compound; symmetry; functional; remark; result; experiment
Zn2GeSiP4; I-4; r2SCAN; -; "maximum phonon frequency 488 1/cm; zone-center wavenumber νLO of the highest longitudinal mode 487 1/cm; average phonon frequency 267 1/cm; Debye temp. (from avg. phonon frequency) 512 K; largest gap in the phonon spectrum 61 1/cm; phonon zero-point energy EZP 49.6 meV/atom"; -
Ca3Ga5; Cmcm; r2SCAN; -; "maximum phonon frequency 222 1/cm; average phonon frequency 145 1/cm; Debye temp. (from avg. phonon frequency) 279 K; largest gap in the phonon spectrum 0 1/cm; phonon zero-point energy EZP 27.0 meV/atom; cv at 298 K 0.407 J/g·K"; -
SrRhGe3; I4mm; r2SCAN; -; "maximum phonon frequency 245 1/cm; average phonon frequency 142 1/cm; Debye temp. (from avg. phonon frequency) 273 K; largest gap in the phonon spectrum 0 1/cm; phonon zero-point energy EZP 26.5 meV/atom; cv at 298 K 0.292 J/g·K"; -
SrCuScSe2S; Cmcm; r2SCAN; -; "maximum phonon frequency 309 1/cm; zone-center wavenumber νLO of the highest longitudinal mode 309 1/cm; average phonon frequency 157 1/cm; Debye temp. (from avg. phonon frequency) 302 K; largest gap in the phonon spectrum 0 1/cm; phonon zero-point energy EZP 29.3 meV/atom"; -
AgCuZnSiTe4; I-4; r2SCAN+rVV10; -; "maximum phonon frequency 351 1/cm; zone-center wavenumber νLO of the highest longitudinal mode 351 1/cm; average phonon frequency 139 1/cm; Debye temp. (from avg. phonon frequency) 267 K; largest gap in the phonon spectrum 133 1/cm; phonon zero-point energy EZP 25.9 meV/atom"; -
Gd2ZrO5; Cmcm; r2SCAN; -; "maximum phonon frequency 741 1/cm; zone-center wavenumber νLO of the highest longitudinal mode 741 1/cm; average phonon frequency 314 1/cm; Debye temp. (from avg. phonon frequency) 603 K; largest gap in the phonon spectrum 0 1/cm; phonon zero-point energy EZP 58.5 meV/atom"; -
CaAl2Si2; P-3m1; r2SCAN; may be too low, without LO-TO splitting; maximum phonon frequency 401 1/cm; -
NiPdSi2; P21/m; r2SCAN; -; "maximum phonon frequency 411 1/cm; average phonon frequency 232 1/cm; Debye temp. (from avg. phonon frequency) 445 K; largest gap in the phonon spectrum 0 1/cm; phonon zero-point energy EZP 43.2 meV/atom; cv at 298 K 0.401 J/g·K"; -
CdS; R3m; r2SCAN+rVV10; -; "maximum phonon frequency 301 1/cm; average phonon frequency 174 1/cm; Debye temp. (from avg. phonon frequency) 334 K; largest gap in the phonon spectrum 87 1/cm; phonon zero-point energy EZP 32.4 meV/atom; cv at 298 K 0.320 J/g·K"; CdS (wurtzite, P63mc): Debye temperature = 215 K (calorimetric, low-temperature limit)
Ba2AuBi; Fm-3m; r2SCAN+rVV10; -; "maximum phonon frequency 111 1/cm; zone-center wavenumber νLO of the highest longitudinal mode 107 1/cm; average phonon frequency 61 1/cm; Debye temp. (from avg. phonon frequency) 117 K; largest gap in the phonon spectrum 0 1/cm; phonon zero-point energy EZP 11.4 meV/atom"; -
magnesium plumbide; Fm-3m; r2SCAN; may be too low, without LO-TO splitting; maximum phonon frequency 288 1/cm; -
reidite-type hafnium orthosilicate; -; r2SCAN; -; "maximum phonon frequency 1026 1/cm; zone-center wavenumber νLO of the highest longitudinal mode 1026 1/cm; average phonon frequency 476 1/cm; Debye temp. (from avg. phonon frequency) 914 K; largest gap in the phonon spectrum 106 1/cm; phonon zero-point energy EZP 88.6 meV/atom"; -
GePS; Pnna; r2SCAN+rVV10; -; "maximum phonon frequency 434 1/cm; average phonon frequency 247 1/cm; Debye temp. (from avg. phonon frequency) 474 K; largest gap in the phonon spectrum 56 1/cm; phonon zero-point energy EZP 45.9 meV/atom; cv at 298 K 0.480 J/g·K"; -
NiCr3(SO4)6; R3; r2SCAN+U; may be too low, without LO-TO splitting; maximum phonon frequency 1264 1/cm; -
LaMnSbO6; P312; r2SCAN+U; -; "maximum phonon frequency 711 1/cm; zone-center wavenumber νLO of the highest longitudinal mode 697 1/cm; average phonon frequency 379 1/cm; Debye temp. (from avg. phonon frequency) 726 K; largest gap in the phonon spectrum 72 1/cm; phonon zero-point energy EZP 70.4 meV/atom"; -
Ca4MgTe5; R-3m; r2SCAN+rVV10; -; "maximum phonon frequency 246 1/cm; zone-center wavenumber νLO of the highest longitudinal mode 246 1/cm; average phonon frequency 127 1/cm; Debye temp. (from avg. phonon frequency) 244 K; largest gap in the phonon spectrum 10 1/cm; phonon zero-point energy EZP 23.7 meV/atom"; -